[r²SCAN] NiPtSi₂ (space group #11): dNN(Ni–Si) = 2.27 angstrom, dNN(Pt–Si) = 2.42 angstrom
[r²SCAN] LaScN₂ (space group #129), spin polarisation off: density = 5.62 g cm⁻³, cohesive energy = 6.08 eV per atom
[r²SCAN] MgZrTi2 (space group P4mm): average atomic basin volume of magnesium from Bader analysis = 10.1 Å^3, average atomic basin volume of zirconium from Bader analysis = 28.4 Å^3, average atomic basin volume of titanium from Bader analysis = 20.8 Å^3
[r2SCAN+rVV10] C₁₆H₆Cu₂N₁₆ (space group #14): formation energy relative to the convex hull = 338 meV per atom, cohesive energy = 5.32 eV per atom, density = 1.97 g cm⁻³